DFT results

crystal, symmetry, case, theory, remark, surface energy per unit area [J m-2], expt.
V₃Mo₃Sb₂, #155, "(101̄1)-oriented surface, terminated by half a plane of V over VMoSb", r2SCAN, -, 1.98, -
Mn₂GeC, #194, (101̄1)-oriented surface, r2SCAN, -, 1.43, -
TaNb₂WC₄, #160, "(112̄0)-oriented surface, 7.8-Å-thick slab", r2SCAN+SOC, doubtful: it includes the strain energy of another functional's geometry, 3.06, -
Zn₅SSe₂Te₂, #119, "(100)-oriented surface, 4.1-Å-thick slab", PBEsol, -, 0.31, -
InTeS, #63, "(110)-oriented surface, 11.3-Å-thick slab", HSE12s+SOC, doubtful: it includes the strain energy of another functional's geometry, 0.48, -
gold (Au), -, "(100)-oriented surface, terminated by Au over Au", r2SCAN, -, 1.05, Au (Fm-3m): mean surface energy = 1.4 J/m² (solid-vapor)
Mn3Fe, P63/mmc, "(10-10) surface, 12.7 Å film", PBEsol, doubtful, 3.29, -
Sc3PTe, P21/m, "(010) surface, 3.9 Å film", HSE06, doubtful: it includes the strain energy of another functional's geometry, 1.07, -
Ir₆BeGa₄Si, #99, (001)-oriented surface, r2SCAN, -, 1.18, -
YMgCo₂Ni₂, #44, (031)-oriented surface, r2SCAN, -, 1.83, -
VMn₈Si₂B₉, #63, (010)-oriented surface, r2SCAN, -, 1.91, -
Rb₂Pb₄O₇, #2, "(011̄)-oriented surface, terminated by 2 Rb over O", r2SCAN, -, 0.61, -